Calculated properties

DFT-r2SCAN predicts that the (110) facet of silica (SiO2) [I-43m, #217] (a half-occupied layer of O termination above 2 Si) has an outer atoms move out from slab middle (O) of 0.14 Å.